Simulation summary

| crystal | symmetry | system | functional | result | experiment |
|---|---|---|---|---|---|
| NaAg$_{3}$ZrTe$_{4}$ | P-43m, #215 | - | hybrid DFT (HSE06) | lowest q = 0 optical phonon frequency ν$_{opt}$ (minus sign if imaginary) 36.10 cm⁻¹ | - |
| BaSr$_{2}$O$_{3}$ | Immm, #71 | - | rigid-ion Morse (force field) | lowest q = 0 optical phonon frequency ν$_{opt}$ (minus sign if imaginary) -95.01 cm⁻¹ | - |
| CuAuAg$_{4}$ | C2/m, #12 | - | DFT (LDA) | lowest q = 0 optical phonon frequency ν$_{opt}$ (minus sign if imaginary) 65.92 cm⁻¹ | - |
| h-BN | P63/mmc | +3% shear strain between [1-100] and [0001] | vdW-DF3-opt2 | lowest q = 0 optical phonon frequency ν$_{opt}$ (minus sign if imaginary) 50.65 cm⁻¹ | - |
| chalcopyrite CuInS$_{2}$ | - | -3% biaxial strain in the (100) plane | PET-MAD-S 1.6 (machine-learned potential) | lowest q = 0 optical phonon frequency ν$_{opt}$ (minus sign if imaginary) 61.02 cm⁻¹ | - |
| VCo3 | Pm-3m | - | hybrid DFT (HSE06) | lowest q = 0 optical phonon frequency ν$_{opt}$ (minus sign if imaginary) 211.2 cm⁻¹ | - |
| Ga3BP4 | P-4m2 | +0.75% biaxial strain in the (001) plane | DFT (PBEsol) | lowest q = 0 optical phonon frequency ν$_{opt}$ (minus sign if imaginary) 87.14 cm⁻¹ | - |
| TiNb$_{2}$RuN$_{4}$ | Pmm2, #25 | - | DFT (PBEsol) | lowest q = 0 optical phonon frequency ν$_{opt}$ (minus sign if imaginary) 128.3 cm⁻¹ | - |
| AuGaI$_{4}$ | I-4, #82 | - | DFT (r2SCAN) | lowest q = 0 optical phonon frequency ν$_{opt}$ (minus sign if imaginary) 17.09 cm⁻¹ | - |
| wurtzite CdO | P63mc | - | DFT (LDA) | lowest q = 0 optical phonon frequency ν$_{opt}$ (minus sign if imaginary) 54.18 cm⁻¹ | - |
| TiNb$_{6}$Ga | Amm2, #38 | - | DFT (PBEsol) | lowest q = 0 optical phonon frequency ν$_{opt}$ (minus sign if imaginary) 61.75 cm⁻¹; λ$_{e}$-ph 1.008; electron MFP at 300 K 2.161 nm | - |
| ordered LiSe$_{0.75}$S$_{0.25}$ | P3m1, #156 | +1.8% shear strain between [0001] and [11-20] | MACE-MPA-0 (machine-learned potential) | lowest q = 0 optical phonon frequency ν$_{opt}$ (minus sign if imaginary) 28.34 cm⁻¹ | - |
| Y5InN6 | P2/m | +1.6% biaxial strain in the (010) plane | hybrid DFT (HSE06) | lowest q = 0 optical phonon frequency ν$_{opt}$ (minus sign if imaginary) 70.81 cm⁻¹ | - |
| AuGeAs$_{2}$ | C2/m, #12 | +1.5% biaxial strain in the (010) plane | DFT (r2SCAN) | lowest q = 0 optical phonon frequency ν$_{opt}$ (minus sign if imaginary) 15.91 cm⁻¹ | - |
| ScCu$_{4}$Ga | F-43m, #216 | - | DFT (PBEsol) | lowest q = 0 optical phonon frequency ν$_{opt}$ (minus sign if imaginary) 82.12 cm⁻¹ | - |
| NbFeNiSi$_{2}$ | I-4m2, #119 | - | hybrid DFT (HSE06) | lowest q = 0 optical phonon frequency ν$_{opt}$ (minus sign if imaginary) 145.1 cm⁻¹ | - |
| ZnGeO$_{3}$ | R-3, #148 | on the lattice of ZnSnO3 | DFT (PBEsol) | lowest q = 0 optical phonon frequency ν$_{opt}$ (minus sign if imaginary) 47.38 cm⁻¹ | - |
| MoVTe$_{4}$ | P-6m2, #187 | -4.5% uniaxial strain along [1-100] | rVV10 | lowest q = 0 optical phonon frequency ν$_{opt}$ (minus sign if imaginary) 20.88 cm⁻¹ | - |
| LuMgPO | R-3m, #166 | - | DFT (r2SCAN) | lowest q = 0 optical phonon frequency ν$_{opt}$ (minus sign if imaginary) 85.31 cm⁻¹; ε$_{∞}$ (isotropic average) 6.237; polarization-averaged long-wavelength refractive index 2.497; optical birefringence (extraordinary minus ordinary) 0.066 | - |
| CO2 | Pnma | at 1 GPa | rVV10 | lowest q = 0 optical phonon frequency ν$_{opt}$ (minus sign if imaginary) 52.64 cm⁻¹ | - |
| Lu$_{2}$AsBi | R-3m, #166 | - | HISS+SOC | lowest q = 0 optical phonon frequency ν$_{opt}$ (minus sign if imaginary) 86.21 cm⁻¹ | - |
| 1T-ZrTe2 | P-3m1 | +1.5% uniaxial strain along [1-100] | r2SCAN+D3(BJ) | lowest q = 0 optical phonon frequency ν$_{opt}$ (minus sign if imaginary) 104.2 cm⁻¹ | - |
| Be2ZnHgSe4 | I-4 | - | PET-OMat-S (machine-learned potential) | lowest q = 0 optical phonon frequency ν$_{opt}$ (minus sign if imaginary) 55.23 cm⁻¹ | - |
| Y$_{2}$ZnIn | Fm-3m, #225 | +1% biaxial strain in the (110) plane | CHGNet 0.3.0 (machine-learned potential) | lowest q = 0 optical phonon frequency ν$_{opt}$ (minus sign if imaginary) 47.86 cm⁻¹ | - |
| BaAl$_{2}$AgSi | I4mm, #107 | - | PET-OMAD-S (machine-learned potential) | lowest q = 0 optical phonon frequency ν$_{opt}$ (minus sign if imaginary) 103.7 cm⁻¹ | - |
| BeTe | P4$_{2}$/mnm, #136 | - | DFT (r2SCAN) | lowest q = 0 optical phonon frequency ν$_{opt}$ (minus sign if imaginary) 24.37 cm⁻¹; ε$_{∞}$ (isotropic average) 6.526; polarization-averaged long-wavelength refractive index 2.555; optical birefringence (extraordinary minus ordinary) -0.050 | BeTe (F-43m): refractive index 2.65 (at 589 nm); BeTe (zinc blende, F-43m): electronic permittivity 7 (298 K, infrared reflection) |
| Na$_{2}$GeMoN$_{4}$ | I-4, #82 | +1.6% uniaxial strain along [001] | DFT (r2SCAN) | lowest q = 0 optical phonon frequency ν$_{opt}$ (minus sign if imaginary) 132.6 cm⁻¹; ε$_{∞}$ (isotropic average) 5.203; polarization-averaged long-wavelength refractive index 2.281; optical birefringence (extraordinary minus ordinary) 0.047 | - |
| Cd$_{3}$Hg$_{2}$SeTe$_{4}$ | R3m, #160 | -2.4% biaxial strain in the (10-10) plane | DFT (r2SCAN) | lowest q = 0 optical phonon frequency ν$_{opt}$ (minus sign if imaginary) 14.51 cm⁻¹ | - |
| ordered Mg$_{0.6}$Hg$_{0.4}$Te | R3m, #160 | at 4 GPa | PET-MAD-S 1.6 (machine-learned potential) | lowest q = 0 optical phonon frequency ν$_{opt}$ (minus sign if imaginary) 15.04 cm⁻¹ | - |
| LaHTeSe | Pm, #6 | - | r2SCAN+D3(BJ) | lowest q = 0 optical phonon frequency ν$_{opt}$ (minus sign if imaginary) 49.21 cm⁻¹ | - |
| CaS$_{2}$ | C2/c, #15 | - | MACE-MPA-0 (machine-learned potential) | lowest q = 0 optical phonon frequency ν$_{opt}$ (minus sign if imaginary) 85.94 cm⁻¹ | - |
| Rh$_{5}$Sn | Cmmm, #65 | - | HSE12 | lowest q = 0 optical phonon frequency ν$_{opt}$ (minus sign if imaginary) 125.5 cm⁻¹ | - |